Simulation summary

1. FeCo4AgGa2 (space group P4/mmm), same cell size and shape as FeRh4AgGa2: SCAN+rVV10 net magnetic moment μ 1.1 μB per atom
2. C7H12O6 (space group P21): r²SCAN+rVV10 V/N 8 A^3/atom
3. amorphous Co58B33Mn9: r2SCAN (remark: a learned potential made the glass) c_v (harmonic, 500 K) 0.539 J/(g K), c_v (harmonic, 600 K) 0.551 J/(g K)
4. L12 CrPt3 (space group Pm-3m), (111) surface, ending in CrPt3 over CrPt3: r2SCAN E_vac − E_F 5.2 eV
5. BaAlH5 (space group Pna21), at 300 K: r2SCAN cubic-to-harmonic force ratio in percent at classical thermal displacements 20, percent 4-phonon contribution to τ⁻¹ of heat-carrying phonons 12, off-diagonal contribution to lattice thermal conductivity in percent 12
6. Sn2TeS6 (space group P-31m): PET-OMat-S+D3(BJ) (machine-learned potential) C44 8.77 GPa, Poisson's ratio (Voigt–Reuss–Hill average) 0.253
7. ordered NaMgP0.5Sb0.5 (space group P4mm): evGW0@PBEsol theoretical smallest direct gap 1.699 eV
8. pyrite-type CdS2 (space group Pa-3): G0W0 from r²SCAN (with r²SCAN's spin-orbit coupling added) theoretical direct bandgap E_g,dir (G0W0 with SOC) 2.66 eV, theoretical G0W0+SOC direct–fundamental gap difference 0.23 eV
9. famatinite-type Cu3AsSe4: LDA electronic DOS in a window of about ±0.2 eV centered on the Fermi energy 0.330 states/eV per atom
10. NbCuP2 (space group Pnma): r2SCAN V_zz(Nb) -1.85 ×10²¹ V/m², η_Q(Nb) 0.99, Nb NQCC (absolute value) 14.3 MHz, position of the highest-frequency peak in the niobium NQR spectrum 2.18 MHz, V_zz(Cu) -0.69 ×10²¹ V/m², η_Q(Cu) 0.84
11. zinc blende GeC (space group F-43m), (211)-oriented surface: r2SCAN (remark: may be polar) surface energy γ 2.6 J m⁻²
12. CrS (space group P63/mmc), +2.4% equibiaxial strain in (0001), other strain components zero: PBEsol+DMFT largest local d moment surviving at long times in the paramagnet 3.217 Bohr magnetons, maximum short-time (τ = 0) d-shell moment 3.492 Bohr magnetons
13. Sr2Ca6IrPd (space group Fm-3m): HSE06 electronic DOS in a window of about ±0.4 eV centered on the Fermi energy 0.602 states/eV per atom
14. Nb2PdAl (space group P4/mmm): r2SCAN worst-axis ρ_0λ 15.6 ×10⁻¹⁶ Ω m²
15. Bi2Cu5B4O14 (space group P-1): r2SCAN convex hull distance ΔE_hull 28 meV atom⁻¹, cohesive energy of the solid 5.14 eV/atom, crystal density 5.58 g/cm³, energy of formation including the spin-orbit interaction -1.568 eV/atom
16. Ho (space group R-3m): r2SCAN DOS at the Fermi level 0.73 per eV per atom